Simulation summary

Q: What does BLYP give for a (010) slab of Ir<sub>5</sub>RhAl<sub>6</sub> (space group Cmmm) (6.3 Å thick film)?
A: The work function is 4.48 eV.

Q: What does r2SCAN+DMFT at 600 K give for Cu<sub>3</sub>GeSi<sub>2</sub>O<sub>9</sub> (space group P-1)?
A: The percentage of magnetic-ion-derived states at the poorer edge of the DMFT gap E<sub>g</sub>, reported as 0 if E<sub>g</sub> is zero or set by a wide band is 47 %.

Q: What does HSE06 give for a neutral ruthenium vacancy defect (next to 6 Ru, 6 Sc and 2 Ti) in Sc<sub>5</sub>TiRu<sub>6</sub> (space group Cmmm) (36-atom host supercell, chemical potentials taken from the elemental phases) (remark: doubtful: it includes the strain energy of another functional's geometry)?
A: The formation energy is 1.99 eV.

Task: estimate the r²SCAN result for ScIrCuAl (space group F-43m).
Answer: colour parameter L* 68, a* value 10, b* coordinate in CIELAB colour space -2 and C* value in CIELAB color space 10

Q: What does AMSET (on r2SCAN's bands) give for PbMgO<sub>3</sub> (space group R3c) (light: lamp, lifetime: 1, gap: HSE06, bands: semilocal)?
A: The electron drift mobility in the PV cell is 187.9 cm²/Vs and the μ<sub>h</sub> in the photovoltaic cell is 8.4 cm²/Vs.

Task: estimate the HSE06 result for ZnCo<sub>4</sub>O<sub>8</sub> (space group C2/m).
Answer: largest magnitude of the magnetisation integrated over one Co-centred atomic sphere 1.00 Bohr magnetons

Q: What does PBEsol give for Pt4CuAl (space group Cmmm)?
A: The mean atomic volume is 14.1 Å³/atom.

Task: estimate the r²SCAN result for Zr<sub>3</sub>Rh<sub>2</sub>CuAl<sub>3</sub> (space group P-62m).
Answer: N(E<sub>F</sub>) 0.31 per eV per atom

Q: What does r²SCAN give for Sr<sub>3</sub>In<sub>2</sub>Sn<sub>4</sub> (space group C2/m)?
A: The absorptive part ε<sub>2</sub> of the interband dielectric function averaged from 800 to 2500 nm is 13.

Task: estimate the r2SCAN+rVV10 result for C<sub>4</sub>H<sub>10</sub>N<sub>2</sub>O<sub>10</sub>Zn (space group C2/c).
Answer: B/G ratio 4.22, P-wave velocity V<sub>P</sub> 4.13 km/s, transverse acoustic velocity 1.75 km/s, average acoustic velocity 1.98 km/s, Debye temperature T<sub>D</sub> 286 K and minimal lattice thermal conductivity (k<sub>min</sub>) 1.0 W/(m·K)

Task: estimate the r2SCAN + spin-orbit coupling result for n-type conduction in AsTeSe (space group C2/m) (remark: The undoped crystal's own electrons and holes change the coefficient by 10 μV/K or more up to 10¹⁸ per cm³ at 300 K, up to 10¹⁹ at 600 K and up to 10²⁰ at 900 K, and the second set's often at heavier doping and lower temperature too. Those values, of which some even have their sign reversed, hang on the gap, and on giving electrons and holes the same relaxation time. r2SCAN usually makes a gap too narrow. HSE06 gives these bands a gap of 0.43 eV).
Answer: highest power factor normalised by the relaxation time at 300 K with a Seebeck coefficient of magnitude no less than 100 microvolts per K 15 ×10¹⁰ W/(m K² s)

Q: What does HSE06+D3 give for hexagonal LaBr<sub>3</sub> (space group P6<sub>3</sub>/m)?
A: The formation enthalpy is -2.26 eV/atom.
As measured, it has a formation enthalpy of -907.09 kJ/mol (298 K).

Task: estimate the r²SCAN result for silver on the copper site in LaCu<sub>3</sub>O<sub>4</sub> (space group Pm-3n) (substitution level 1/12).
Answer: ΔE<sub>sub</sub> 0.47 eV

Task: estimate the r2SCAN + spin-orbit coupling result for CrCo<sub>3</sub>Ni<sub>4</sub> (space group I4/mmm).
Answer: orbital moment per Ni atom (M ∥ c) 0.032 Bohr magnetons and Ni orbital moment for magnetization along the a axis 0.025 Bohr magnetons

Q: What does r²SCAN give for CaNi2Ir3 (space group P6/mmm)?
A: The formation enthalpy is -0.21 eV/atom.

Task: estimate the r2SCAN+rVV10 result for NbSeO<sub>5</sub> (space group P1).
Answer: energy separation between the two highest valence bands 0.20 eV